{"formula": "InSnBi", "sg": "I4mm", "xc": "SCAN+rVV10", "remark": "doubtful: it relaxed to a cell whose proportions differ from the given one's by over 8%", "cell volume (Z = 2) [Å³]": 168.0, "volume per atom [Å³]": 28.00}
{"formula": "Cd2V2O7", "sg": "C2/m", "xc": "SevenNet-0 (machine-learned potential)", "cell volume [Å³]": 327.4, "number of formula units Z": 2}